Computed values

r²SCAN gives AlRuFeCr [Imm2, #44] a formation enthalpy of -0.13 eV per atom.

r²SCAN gives Al4Sc2Ba6O15 [P2/c, #13] a ratio of bulk to shear moduli (K/G) of 1.69, a longitudinal sound velocity of 6.07 km/s, a shear sound velocity of 3.49 km/s, an average sound velocity of 3.88 km/s, a θD of 469 K and a lower limit of lattice thermal conductivity of 1.2 W/mK.

r2SCAN+U gives spinel cobalt ferrite [Fd-3m, #227] an energy above hull (E_hull) of 11 meV per atom and a density of 5.16 g/cc. In the lab, CoFe2O4 (Fd-3m) shows a density of 5.29 g/cm³ (inverse spinel, 298 K, X-ray density).

PBE0 gives a vacancy of Si next to interstitial O in beta-Si3N4 [P63/m] (remark: v_Si–O_i(0) can rearrange into a lower defect; v_Si–O_i can rearrange into a lower defect; v_Si can rearrange into a lower defect) a pair binding energy (> 0 is attractive) for V(Si)^{0} + O(i)^{0} → (V(Si)–O(i))^{0} of 2.57 eV.